Calculated properties

Crystal, Symmetry, System, Method, Result, experiment
FeCrWO6, No. 65, -, DFT-PBE, crystallographic density D_x 6.71 g/cm³; signed distance to the hull of all other phases (positive above) 39 meV per atom; E_coh 5.85 eV per atom, -
rubidium fluorosilicate, No. 225, -, DFT-PBEsol, crystallographic density D_x 3.509 g/cm³; mean nearest-neighbour (NN) spacing 1.996 Å; lattice parameter along the a axis 8.399 Å; mean bond length between the Rb site and its 12 nearest neighbours 2.995 Å, "density = 3.332 g/cm³ (293 K), a = 8.47 Å (J1_1 (K2PtCl6 type), diffraction)"
Cs2NiGaO4, No. 82, -, r2SCAN+U, crystallographic density D_x 5.37 g/cm³; signed distance to the hull of all other phases (positive above) 69 meV per atom, -
MgHgPb, No. 107, -, DFT (r2SCAN), crystallographic density D_x 9.83 g/cm³; signed distance to the hull of all other phases (positive above) 23 meV per atom; E_coh 1.79 eV per atom; N(E_F) 0.37 per eV per atom, -
Tl2MnPt3S6, No. 164, -, DFT (r2SCAN), crystallographic density D_x 7.85 g/cm³; signed distance to the hull of all other phases (positive above) 9 meV per atom; E_coh 4.13 eV per atom, -
CaZrN2, R-3m, no spin, DFT (r2SCAN), crystallographic density D_x 4.98 g/cm³; E_coh 6.10 eV per atom, -
Na(NH3)H, No. 9, -, DFT (r2SCAN), crystallographic density D_x 1.19 g/cm³; signed distance to the hull of all other phases (positive above) 55 meV per atom; E_coh 2.80 eV per atom, -
MgCdPbZnTe4, No. 8, 1:1 superlattice, DFT-PBE, crystallographic density D_x 5.329 g/cm³; mean nearest-neighbour (NN) spacing 2.791 Å; lattice parameter along the a axis 16.04 Å; length of lattice vector b 4.625 Å; lattice constant c 7.754 Å; conventional unit cell angle β 94.97 deg, -
KCaH3, No. 62, -, r2SCAN+rVV10, crystallographic density D_x 1.58 g/cm³; signed distance to the hull of all other phases (positive above) 41 meV per atom; E_coh 2.53 eV per atom, -
RbPd2Sb2, No. 139, -, DFT (r2SCAN), crystallographic density D_x 6.42 g/cm³; E_coh 3.29 eV per atom; N(E_F) 0.49 per eV per atom, -
Mn4Ru2TlTe2, No. 123, -, DFT (r2SCAN), crystallographic density D_x 7.99 g/cm³; E_coh 3.83 eV per atom; N(E_F) 0.469 per eV per atom, -
Fe4Pd, No. 166, -, DFT (r2SCAN), crystallographic density D_x 8.63 g/cm³; E_coh 4.56 eV per atom; N(E_F) 0.609 per eV per atom, -